First-principles data

compound; space group; system; theory; remark; result
CsScGeS3; P21/m; at 600 K; r2SCAN+rVV10; -; "lattice contribution to the thermal conductivity parallel to a 0.59 W m-1 K-1; LTC along the b-axis 1.6 W m-1 K-1; lattice thermal conductivity κl in the c direction 0.65 W m-1 K-1"
LaMnCrO₆; P3̄1c, #163; -; r2SCAN+U; -; "distance to the convex hull 67 meV atom⁻¹; ρ_calc 5.17 g cm⁻³"
BaSc₂Pt₉; R3̄m, #166; -; r²SCAN; -; "Drude plasma energy ħΩ_p 3.44 eV; square root of the mean-square Fermi velocity 3.18 ×10⁵ m/s; resistivity–mean free path product (ρλ) 14.6 ×10⁻¹⁶ Ω m²; ħω_p,min 2.48 eV; largest principal plasma frequency 3.82 eV; ρ × λ (best axis) 12.1 ×10⁻¹⁶ Ω m²"
TaCoSi; P-42m; -; r²SCAN; -; "589 nm reflectivity 47.57 %; refractive index at 589 nm 4.709; optical extinction coefficient at a wavelength of 589 nm 1.826; optical extinction coefficient at a wavelength of 193 nm 2.913"
cubic Y2O3; Ia-3; Ca on Y's site next to F on O's site; HSE06; the host may rearrange around Ca_Y(+1); Eb (positive if bound) for Fermi level at the host's own trapped hole's level 0.06 eV
MnCoP₂; Pmc2₁, #26; -; r²SCAN; -; incompressibility 164 GPa
Pd3Au; I4/mmm; -1.5% biaxial strain in the (100) plane; PBEsol+DMFT; -; "long-time d-shell moment in the paramagnet (maximum over sites) 0.110 Bohr magnetons; largest instantaneous d-electron local moment 0.693 Bohr magnetons; quasiparticle mass enhancement 1.195"
Th₃Ni₄Si₄; Immm, #71; -; r²SCAN; -; "Th 6d orbital occupancy per atom 2.9; occupied Th 6d band center relative to the Fermi level -2.63 eV; Th 5f orbital occupancy per atom 0.5; occupied Th 5f band center relative to the Fermi level -1.83 eV; Ni 3d orbital occupancy per atom 8.8; occupied Ni 3d band center relative to the Fermi level -2.16 eV"
C12H16B2Mg; P21/c; -; r2SCAN+rVV10; -; "hole effective mass at 2° from the normal to the ab plane 4.0 m_0; hole effective mass mh* at 2° from [100] 7.5 m_0; hole mass along the b-axis 12 m_0"
B₆As (101̄1) surface; R3̄m, #166; terminated by As over B, from the bulk band edges; HSE06; -; surface EA 3.62 eV
TiMnPd₆; P4/mmm, #123; pressure: 10 GPa; SevenNet-l3i5 (machine-learned potential); -; incompressibility 218 GPa
Sc₂Ni₃Si₅; Ibam, #72; -; r²SCAN; -; "modulus of elasticity in shear 69.5 GPa; modulus of elasticity 181 GPa; Poisson coefficient 0.30; ρ_calc 4.87 g cm⁻³; bulk modulus of elasticity 152 GPa; universal anisotropy index A^U 0.32"